Within r²SCAN, ZrNi2Cu (Pmmn) is found to have a formation energy relative to the convex hull of 43 meV per atom, an atomization energy per atom of 5.04 eV per atom, a DOS at E_F of 0.48 per eV per atom, a γ_band of 4.52 mJ/(mol K²) and a density of 8.50 g/cm³.
La23 Mg4 Ni7 (P6₃mc, #186) was studied in r²SCAN, where its formation energy relative to the convex hull equals 0.0 meV per atom, its atomization energy per atom equals 4.00 eV per atom, its DOS at E_F equals 1.05 per eV per atom, its γ_band equals 84.3 mJ/(mol K²) and its density equals 6.05 g/cm³.